Co(CH4N2S)2(SCN)2 (P-1) / r2SCAN+rVV10 / electron effective mass in a direction tilted 9 degrees from the c axis 14 mₑ / me* at 15° from the (010) plane normal 48 mₑ
LaMgInTe3 (Cmcm, orthorhombic) / r2SCAN+rVV10 / calculated lowest direct bandgap 1.60 eV / calculated Eg^SOC 1.43 eV
Ca2Ge4Se3S3 (P2/m, monoclinic), in the unit cell of Ca2Sn4Se3S3 / DFT-PBEsol / electron effective mass m* 0.21 mₑ
carbon dioxide (P4_2/mnm, tetragonal), 8 GPa / LAK (remark: doubtful) / directionally averaged hole effective mass (harmonic mean) 1.912 mₑ
Ta2Mn3Al (Cmmm, orthorhombic), biaxial ε∥ = +1.2%, (001) plane / DFT-r2SCAN / net magnetization 0.31 μB/atom
YSc2Pt9 (P4/mmm, tetragonal) / DFT-r2SCAN / ħω_p (intraband, unscreened) 4.54 eV / minimum unscreened plasma energy over polarizations 4.26 eV / position of the lowest plasmon resonance 21.12 eV / percentage of solar radiation absorbed by an opaque slab 43 % / luminous transmittance of a 10 nm thick film 11 % / hyperbolic spectral bandwidth Δ(ħω) 0.00 eV
LaCu2Ga3 (P6/mmm), (11-20) surface / DFT-r2SCAN / E_surf 1.07 J/m²
RuPt2Al4 (R-3m, rhombohedral), uniaxial strain ∥ [0001]: +2% / DFT-PBEsol / lowest zone-center optical phonon frequency (negative if imaginary) 93.48 cm^-1
Be2Pb2PAs3 (C2, monoclinic) / DFT-HSE06 / mean atomic volume 22.5 Å³/atom
Ba2RuAuN (P4/mmm), 99Ru Mössbauer spectrum / r2SCAN+rVV10 / isomeric shift of ruthenium referred to Ru metal 0.09 mm/s / eQV_zz(Ru) -1.82 mm/s / EFG tensor eigenvalue Vzz for Ru -23.5 ×10²¹ V/m² / EFG asymmetry parameter η at the Ru site 0.00
SrCa2Mg3 (P4/mmm) / DFT-r2SCAN / DOS at the Fermi level 0.85 per eV per atom
Ti5Al2 (C2/m, monoclinic), 3 GPa / DFT-PBEsol / near-Fermi-level density of states (DOS, window half-width ≈ 0.2 eV) 1.023 states/eV per atom
Ba5O(AsO4)3 (P6_3/m, hexagonal) / HSE06, on the structure from r2SCAN / optical permittivity ε_opt 2.86
V4P2N (Pbam, orthorhombic) / DFT-r2SCAN / average Bader charge of V 1.11 e / average Bader charge of P -1.35 e / average Bader charge of N -1.76 e
NaCuZrTe2S (C2/m, monoclinic) / DFT-r2SCAN / interband imaginary permittivity ε″ at 3 eV 5.1 / interband imaginary permittivity ε″ at 5 eV 8.2
Mn2Au6Al (P4_2/mnm, tetragonal) / DFT-r2SCAN / EFG tensor eigenvalue Vzz for Mn 0.44 ×10²¹ V/m² / Mn quadrupolar coupling constant CQ (absolute value) 3.52 MHz / frequency of the uppermost Mn NQR line 1.03 MHz / EFG tensor eigenvalue Vzz for Al -0.77 ×10²¹ V/m² / EFG asymmetry parameter η at the Al site 0.79
InCrO3(10-11) (R-3, rhombohedral), 8.6 Å thick / DFT-PBEsol / CBM depth below vacuum 4.64 eV
a-Sn0.42Ga0.38Zn0.2O1.61 / r2SCAN+rVV10 (remark: a learned potential made the glass) / Cahill-Watson-Pohl minimum thermal conductivity at room temperature 1.0 W/m·K / high-temperature amorphous limit of thermal conductivity (Cahill–Pohl) 1.2 W/m·K / longitudinal wave velocity 5.44 km/s / transverse speed of sound 2.83 km/s
SrB2O(OH)6·2H2O (P-1) / r2SCAN+rVV10 / nearest-neighbour bond length d(H–O) 0.97 angstrom / nearest-neighbour bond length d(B–O) 1.44 angstrom / nearest-neighbour bond length d(Sr–O) 2.48 angstrom
EuCuSF (P4/nmm, tetragonal), uniaxial strain ∥ [001]: +1% / DFT-r2SCAN / highest spin moment of any atom 6.564 μ_B / strain energy 0.292 meV per atom / uniaxial stress (tension positive) 0.735 GPa
Ca2WO5 (C2/c, monoclinic) / DFT-PBEsol / density 5.494 g/cm^3 / mean distance to the closest neighbouring atom 1.997 angstrom / lattice constant a 10.98 angstrom / lattice parameter b 5.375 angstrom / unit-cell edge length c 7.501 angstrom / lattice parameter β (conventional cell) 110.0 °
tantalum(V) nitride (Cmcm, orthorhombic), structure relaxed at the r²SCAN level / QSGW / calculated energy band gap 2.68 eV
MgScNi (I4mm, tetragonal) / r2SCAN+rVV10 / ab-plane ρ × λ 14.40 10⁻¹⁶ Ω m² / ρλ along the c-axis 9.940 10⁻¹⁶ Ω m²
BiGaRuO6 (P42nm), at 300 K / DFT-r2SCAN / lattice thermal conductivity along the a axis within a single 100 nm grain 6.2 W/m·K / intragrain lattice thermal conductivity along b for a grain size of 100 nm 6.2 W/m·K / phonon thermal conductivity in the c direction inside one 100 nm grain 6.4 W/m·K
Cs2ScAlC4O12 (P-1, triclinic) / GW (G0W0 from HSE06) / calculated energy band gap 7.56 eV
Fe3TeO8 (P2, monoclinic) / r2SCAN+U / Nv at room temperature 8.8e+19 cm^-3 / spacing between the uppermost valence band and the next one of like spin 0.21 eV / E_VBM − E_VBM(opposite spin) 0.24 eV
EuPtSi (P2_13, cubic) / DFT-r2SCAN (remark: metallic, and in good metals electrons carry most of the heat) / B/G 3.36 / longitudinal sound velocity 3.71 km/s / shear wave velocity 1.71 km/s / Debye-averaged speed of sound 1.93 km/s / θ_Debye 205 K / minimum lattice thermal conductivity 0.51 W/m·K
RbCa2O6At (R-3, rhombohedral), in the unit cell of RbSr2O6At / DFT-r2SCAN / lowest zone-center optical phonon frequency (negative if imaginary) 53.61 cm^-1 / mean electronic dielectric constant ε∞ 3.314 / long-wavelength refractive index n∞ averaged over polarisation directions 1.821
Rb2HgO2 (I4/mmm, tetragonal), biaxial ε∥ = -3%, (110) plane / DFT-PBEsol / lowest zone-center optical phonon frequency (negative if imaginary) 46.92 cm^-1 / κl,avg (300 K) 2.415 W/m·K / κL (⊥ c, 300 K) 1.999 W/m·K / κL along the c axis at room temperature 3.247 W/m·K / orientation-averaged phonon thermal conductivity at room temperature for isotopically pure material 2.423 W/m·K
InBrCl2 (P1, triclinic) / HSE06+D3 / average distance d_avg from Br to the 2 nearest atoms 2.664 angstrom
Co5Ge3 (Cmcm, orthorhombic) / DFT-r2SCAN / formation enthalpy 0.05 eV atom⁻¹
PtIr2Si2 (P-3m1, trigonal) / PET-OMat-S (machine-learned potential) / lowest zone-center optical phonon frequency (negative if imaginary) 119.7 cm^-1